Calculated properties

- KNaCmNbO5 (space group P4/nmm, #129): r2SCAN meta-GGA electron mass (in the ab plane) 0.89 m_e, electron mass (along c) 1.6 m_e
- K2Cu2PaSe4 (space group C2/m): r2SCAN+rVV10 electron mass (at 4° from c) 0.82 m_e, electron mass (along b) 3.6 m_e, electron mass (at 4° from the normal to the bc plane) 9.4 m_e
- Ba2Cu2SeSF2 (space group P4mm, #99): r2SCAN meta-GGA electron mass (in the ab plane) 0.35 m_e, electron mass (along c) 1.5 m_e
- Zn9Mn3(PO4)8 (space group P-1): r2SCAN+U electron mass (at 8° from the normal to the bc plane) 0.45 m_e, electron mass (at 5° from [01−1]) 0.47 m_e, electron mass (at 6° from [011]) 0.50 m_e